DFT results

With DFT (r2SCAN), we obtain for BaPdPtO6 (P312) (at a temperature of 600 K) a phononic part of the thermal conductivity of 2.9 W/m-K, an isotopically pure lattice thermal conductivity of 2.9 W/m-K, a lattice thermal conductivity at a grain size of 100 nm of 2.5 W/m-K, a thermal diffusivity due to phonons of 1.1 mm²/s, an isochoric heat capacity per unit volume of 2.53 MJ/(m³ K) and a heat-capacity-weighted phonon–phonon linewidth in per cent of frequency of 2.5. Calculations on Nd2O2S (P-3m1) (at 300 K) with DFT (r2SCAN) yield a phononic part of the thermal conductivity of 14 W/m-K, an isotopically pure lattice thermal conductivity of 14 W/m-K, a lattice thermal conductivity at a grain size of 100 nm of 7.6 W/m-K, a thermal diffusivity due to phonons of 7.3 mm²/s, an isochoric heat capacity per unit volume of 1.92 MJ/(m³ K) and a heat-capacity-weighted phonon–phonon linewidth in per cent of frequency of 1.2. With r2SCAN+rVV10, we obtain for ErSCl (Pmmn) (at 300 K) a phonon thermal conductivity along the a axis of 8.6 W/m-K, a lattice contribution to the b-axis thermal conductivity of 7.2 W/m-K and a lattice thermal conductivity along the c axis of 0.91 W/m-K. With r2SCAN+U+rVV10, we obtain for NiAl2Cl8 (C2/c) (at 300 K) a phonon thermal conductivity along the a axis of 1.0 W/m-K, a lattice contribution to the b-axis thermal conductivity of 0.54 W/m-K and a lattice thermal conductivity along the c axis of 1.8 W/m-K.